Calculated properties

crystal; symmetry; system; theory; result
Li-Ir-In compound LiIrIn2; Fm-3m; -; DFT (PBE); "mass density 10.19 g/cm3; formation energy with respect to competing phases -79 meV/atom; E_coh per atom 3.70 eV/atom; density of states at the Fermi level 0.38 per eV per atom"
Rb3Fe4Cl12; R-3; -; r2SCAN+U+rVV10 fit to orders; "magnon bandwidth W from a fit to the energies of magnetic configurations 59 meV; θCW (fit to energies of magnetic configurations) -493 K; spin-wave velocity (total-energy mapping) 18.1 km s⁻¹"
lithium cobalt fluoride LiCoF4; P2_1/c; -; a test of r2SCAN's magnetic order (no splitting calculated); mean AM spin splitting at the HSE06 level 0.000 eV
Ba-Au compound BaAu; Pm-3m; (111)-oriented surface; DFT (PBE); surface energy per unit area 0.43 J m-2